Simulation summary

We ran r2SCAN on CuAlB4 (P6/mmm) and found that its total magnetic moment per formula unit is 0.00 μ_B.
We ran PBE on monoclinic silicon(IV) oxide (SiO2) (C2) and found that its total magnetic moment is 0.00 μB/formula unit.
We ran r2SCAN on Li2ZnGe3 (P3m1) and found that its net moment is 0.00 μB/formula unit.
We ran r2SCAN on orthorhombic B1 Eu1 Ga1 S4 (Ama2) (remark: the magnetic order is undecided) and found that its magnetic moment is 7.0 μB per formula unit.
When Nd2S2Te (I4/mmm) is calculated with HSE06 (remark: another spin order may be lower), the total magnetic moment per formula unit is 6.0 μ_B.
We ran LDA on rhombohedral In3 O6 Ti1 (R3) and found that its total magnetic moment per formula unit is 0.00 μ_B.
We ran r2SCAN on hexagonal Co2 In1 (P63/mmc) (remark: another spin order may be lower) and found that its total magnetic moment per formula unit is 3.31 μB.
We ran r2SCAN+U on hexagonal Ag2 Mo1 O6 Se1 (P63) and found that its magnetic moment per formula unit is 0.00 μB.
We ran r2SCAN on rhombohedral Co2 Fe5 Pd1 (R3m) (remark: another spin order may be lower) and found that its total magnetic moment is 18.38 μB per formula unit.
We ran LDA on Co2FeGa (Fm-3m) and found that its total magnetic moment per formula unit is 4.86 μB.
When ThRu2Sn (Fm-3m) is calculated with r2SCAN, the total magnetic moment is 0.00 μB per formula unit.
When Rb2Co4Zn2O7 (P42/mnm) is calculated with PBE+U, the net magnetic moment is 0.00 μB/formula unit.
We ran r2SCAN on monoclinic Al9 Fe2 (P21/c) (remark: the magnetic order is undecided) and found that its magnetic moment is 0.9 μB per formula unit.
When rhombohedral Mo3 S7 V1 (R3) is calculated with r2SCAN (remark: the magnetic order is undecided), the total magnetic moment is 0.00 μB per formula unit.
When BiCo6InN2 (P4/mmm) is calculated with PBEsol (remark: another spin order may be lower), the total magnetic moment per formula unit is 5.62 μB.
We ran LDA on orthorhombic Ga2 Mn1 O8 P1 (Cmmm) (remark: another spin order may be lower) and found that its net magnetic moment is 2.25 μB/formula unit.